DFT results

DFT (r2SCAN) predicts that SrPbBi4O8 [Cm] (remark: doubtful: it includes the strain energy of another functional's geometry) has a ΔH_f of -1.58 eV atom⁻¹.
DFT (r2SCAN) predicts that SrPd₂Ge [P6₃/mmc] has a lightness in the CIE L*a*b* color space of 76, a colour parameter a* of 3, a CIELAB b* (+ yellow, − blue) of 7 and a CIELAB chroma of 8.
DFT (r2SCAN) gives Ca₂CuSn₃ [Pmm2] a ΔH_f of -0.45 eV atom⁻¹.
r²SCAN+U predicts that Tl₂HgNpBr₈ [P2/m] has a μ_0M_s of 0.075 T.
DFT (r2SCAN) gives BaPt₂GaSn [P4/nmm] a 4p orbital population per Ga atom (occupied states) of 2.1, a DOS-weighted average of E − E_F over occupied Ga 4p states of -3.21 eV, a 5s orbital population per Sn atom (occupied states) of 1.6, a DOS-weighted average of E − E_F over occupied Sn 5s states of -7.66 eV, a 5p orbital population per Sn atom (occupied states) of 2.9 and a DOS-weighted average of E − E_F over occupied Sn 5p states of -3.29 eV.
r²SCAN with spin–orbit coupling gives La₂Co₂SnC [Immm] a μ_orb of Co (spins ∥ b) of 0.065 μB and a cobalt orbital moment m_orb for S ∥ a of 0.058 μB.
DFT (r2SCAN) predicts that V2Pd3 [I4/mmm] has an absorption cross section per unit volume of a small sphere in water from 400 to 700 nm of 12 μm²/μm³ and an absorption cross section per unit volume of a small sphere in water from 700 to 1350 nm of 4.0 μm²/μm³.
optB88-vdW gives Zr4CoNi [I422] a ΔH_f of -0.33 eV atom⁻¹.
r²SCAN+rVV10 predicts that CdAlCl4 [P-1] has a C24 of -0.4 GPa, a C25 of 1.6 GPa, a C26 of 0.0 GPa, a C34 of -0.2 GPa, a C35 of -0.6 GPa and a C36 of -0.1 GPa.
DFT (r2SCAN) predicts that AgPd₃S₄ [P4₂/m] has a silver 4d density of states at the Fermi energy per eV per silver atom of 0.30, a palladium 4d density of states at the Fermi energy per eV per palladium atom of 0.17 and a sulfur 3p density of states at the Fermi energy per eV per sulfur atom of 0.30.
DFT (r2SCAN) gives Ti₂Cr₄Al₃C₃ [C2/c] a C44 of 127 GPa, a C55 of 126 GPa, a C66 of 134 GPa, a C15 of 0.8 GPa, a C25 of -0.1 GPa and a C35 of -3.1 GPa.
DFT (r2SCAN) predicts that Ti4ZnInN2 [P-6m2] has a Re ε_r at 633 nm wavelength of 3.5 and an imaginary dielectric function ε_2(633 nm) of 18.
r²SCAN+rVV10 predicts that amorphous 72.6ZnO–18.5In₂O₃–8.9Ga₂O₃ (mol%) (remark: a learned potential made the glass; this method failed its lab check; its conductivities tend to be low) has an Allen–Feldman thermal conductivity κ_AF at T = 600 K of 0.866 W m-1 K-1.
DFT (r2SCAN) predicts that spinel NiCo₂S₄ has a 1D u_rms(Ni) at 298 K of 0.071 Å, a 1D u_rms(Co) at 298 K of 0.068 Å and a 1D u_rms(S) at 298 K of 0.070 Å.
hybrid DFT (HSE06) predicts that MoRu₃Si₄ [R3] has an electronic density of states near the Fermi level (within about 0.2 eV) of 0.391 states/eV per atom, a Hill shear modulus of 99.00 GPa, a Hill Young's modulus E_H of 260.7 GPa, a second-order elastic constant C11 of 419.1 GPa, a second-order elastic constant C12 of 158.7 GPa and a second-order elastic constant C13 of 126.1 GPa.
DFT (r2SCAN) predicts that LaRhBi [Pnma] has a volume of 24.7 A^3/atom.
r²SCAN+rVV10 with HSE06 band edges gives O on As's site in SrCa8As6 [R-3] (in the growth that favours it most) an energy of formation for net charge +1 with the electron chemical potential at the VBM of 0.39 eV, an energy of formation for net charge 0 with the electron chemical potential at the VBM of 1.83 eV and an energy of formation for net charge -1 with the electron chemical potential at the VBM of 3.76 eV.
DFT (r2SCAN) gives Ba₃Ag₄Sn₄ [Immm] a 5p orbital population per Ba atom (occupied states) of 6.0, a DOS-weighted average of E − E_F over occupied Ba 5p states of -13.74 eV, a 4d orbital population per Ag atom (occupied states) of 9.8, a DOS-weighted average of E − E_F over occupied Ag 4d states of -4.84 eV, a 5s orbital population per Sn atom (occupied states) of 1.6 and a DOS-weighted average of E − E_F over occupied Sn 5s states of -7.16 eV.
hybrid DFT (HSE06) gives RbNaThBr6 [P-31c] a calculated minimum direct band gap of 5.74 eV, a calculated E_gap with SO coupling of 5.56 eV and a calculated minimum direct band gap with spin-orbit coupling of 5.59 eV.
DFT (r2SCAN) gives Ca₂AlRhO₅ [Cmc2₁] a high-frequency relative permittivity of 4.70, an ionic part of the relative permittivity of 8.33, an index of refraction of 2.17, a birefringence magnitude of 0.331, a sub-gap reflectivity R of 0.136 and an electronic polarisability of 13.5 Å³ per formula unit.
r²SCAN+rVV10 gives tetragonal InGaAs₂ (112) [zincblende (110)] with a cubic InP (110) overlayer, coincidence cell 2 (remark: not checked against measurements) a valence band offset E_v(InP) − E_v(InGaAs₂) of -0.41 eV and a conduction band offset E_c(InP) − E_c(InGaAs₂) of 0.40 eV.
r²SCAN+rVV10 gives Y₃ScTe₄ [Cmmm] an EFG V_zz (Sc) of -0.03 ×10²¹ V/m².
DFT (r2SCAN) gives LiNi₂Pd₉Te₂ [P4/mmm] (remark: the magnetic order is undecided) a net spin moment of 0.15 μB per atom.
DFT (LDA) predicts that a neutral Zn vacancy (site 2 of 5) in Mg₂CdZn₅O₈ [P3m1] (simulation box of 64 atoms) (remark: doubtful: the moment doesn't fit the electron count, so bands are partly filled on this k-mesh) has a total magnetization of the cell of 1.659 μB and a maximum spin magnetic moment on a single atom of 0.333 μB.